Calculated properties

r2SCAN gives θ-Al<sub>2</sub>Cu (space group I4/mcm) a unit-cell volume of 172.8 Å³ and a number of atoms in the cell of 12. PET-OMat-S (machine-learned potential) predicts that PtTe (space group Fm-3m) has a volume of the conventional unit cell (8 atoms) of 173.8 Å³ and a volume per atom of 21.72 Å³. r2SCAN predicts that B<sub>6</sub>CaFe<sub>2</sub> (space group Immm) has a cell volume V of 160.0 Å³ and a number of formula units Z of 2. PET-MAD-S 1.6 (machine-learned potential) gives CaZn3O4 (space group R3m) a unit cell volume (hexagonal axes, 24 atoms) of 313.6 Å³ and a volume per atom of 13.07 Å³. r2SCAN+rVV10 gives CoCs<sub>2</sub>La<sub>2</sub>S<sub>5</sub> (space group R3m) a unit-cell volume (hexagonal axes) of 1750 Å³ and a number of formula units Z of 6. optPBE-vdW predicts that Hg<sub>2</sub>MgO<sub>6</sub>Zn<sub>3</sub> (space group P3m1) has a volume of the unit cell (Z = 1) of 169.7 Å³. PBEsol predicts that FeMnSn (space group Pnma) has a conventional cell volume (Z = 4) of 173.9 Å³ and a volume per atom of 14.49 Å³. optB88-vdW predicts that O<sub>2</sub>RbSc (space group R-3m) has a volume of the conventional unit cell (hexagonal axes) of 177.7 Å³ and a number of atoms in the cell of 12.